{"formula": "amorphous Si46B33H21 at 2.183 g/cm³", "xc": "r2SCAN+rVV10", "remark": "a learned potential made the glass", "scalar pressure P [GPa]": 2.4}
{"formula": "melt-quenched amorphous SiN0.429 (density 2.320 g/cm³)", "xc": "r2SCAN+rVV10", "remark": "a learned potential made the glass", "scalar pressure P [GPa]": -4.5}
{"formula": "melt-quenched amorphous BN (atomic ratio B:N = 69:31, density 2.935 g/cm³)", "xc": "r2SCAN+rVV10", "remark": "a learned potential made the glass", "scalar pressure P [GPa]": 5.0}